Ti2GeO (R3m, rhombohedral) / PBEsol+DMFT / linear specific heat coefficient γ: 9.548 mJ/(mol K²)
Ni3Ta (Pm-3m, cubic) / PBEsol+DMFT / linear specific heat coefficient γ: 31.768 mJ/(mol K²)
RhTa, thin (001)-oriented layer, about 11 Å thick ({0001} on the underlying hexagonal axes), with Ir for the outermost Rh / PBEsol+DMFT (remark: doubtful: the cells may differ in a second way, such as a distortion that only some of them made, so their differences needn't come from the stated change) / linear specific heat coefficient γ: 2.948 mJ/(mol K²)
Ga4RhLa2Ge2 (I4/mmm, tetragonal) / PBEsol+DMFT / linear specific heat coefficient γ: 7.308 mJ/(mol K²)
La2NiLiSi4 (Amm2) / PBEsol+DMFT / linear specific heat coefficient γ: 5.616 mJ/(mol K²)
Au2TiHf (C2/m, monoclinic) / PBEsol+DMFT / linear specific heat coefficient γ: 27.020 mJ/(mol K²)
Cr5Ir (P4/mmm) / PBEsol+DMFT / linear specific heat coefficient γ: 19.776 mJ/(mol K²)
InV3 (Pm-3n, cubic) / PBEsol+DMFT / linear specific heat coefficient γ: 33.332 mJ/(mol K²)
PtCoNb6 (Pm-3, cubic) / PBEsol+DMFT / linear specific heat coefficient γ: 23.544 mJ/(mol K²)
CuC2N2S2 (P-1, triclinic) / PBEsol+DMFT (remark: not the ground state) / linear specific heat coefficient γ: 11.158 mJ/(mol K²)
Zn2CoCa2 (Immm, orthorhombic) / PBEsol+DMFT / linear specific heat coefficient γ: 11.230 mJ/(mol K²)
Co2Al5 (R-3m), (11-20) surface, 5.5 Å film / PBEsol+DMFT / linear specific heat coefficient γ: 41.608 mJ/(mol K²)
Ga5CoLa (P4/mmm, tetragonal) / PBEsol+DMFT / linear specific heat coefficient γ: 5.929 mJ/(mol K²)
NbSiSb (P4/nmm, tetragonal), (101)-oriented surface, 6.6 Å film / PBEsol+DMFT / linear specific heat coefficient γ: 9.501 mJ/(mol K²)
Cu2VTe2S2 (Cmm2) / PBEsol+DMFT / linear specific heat coefficient γ: 6.482 mJ/(mol K²)
Mn5B2Ga (I4/mcm, tetragonal) / PBEsol+DMFT / linear specific heat coefficient γ: 158.32 mJ/(mol K²)
Y3Co2 (P-3m1), (10-10) surface, 11.9 Å film / PBEsol+DMFT / linear specific heat coefficient γ: 11.150 mJ/(mol K²)
WTiGe2Si2 (F222, orthorhombic) / PBEsol+DMFT / linear specific heat coefficient γ: 4.620 mJ/(mol K²)
Al4PtCo2Ru (P4/mmm, tetragonal) / PBEsol+DMFT / linear specific heat coefficient γ: 10.656 mJ/(mol K²)
VFeCoSn (F-43m) / PBEsol+DMFT / linear specific heat coefficient γ: 53.20 mJ/(mol K²)
NiCuYP2 (I-4m2, tetragonal), on the lattice of CaCuNiP2 / PBEsol+DMFT / linear specific heat coefficient γ: 6.145 mJ/(mol K²)
MnCo (P3m1, trigonal) / PBEsol+DMFT / linear specific heat coefficient γ: 13.404 mJ/(mol K²)
VRu4Ge3 (I4/mmm) / PBEsol+DMFT / linear specific heat coefficient γ: 21.352 mJ/(mol K²)
Co2CaSiSb (I4mm, tetragonal) / PBEsol+DMFT / linear specific heat coefficient γ: 11.525 mJ/(mol K²)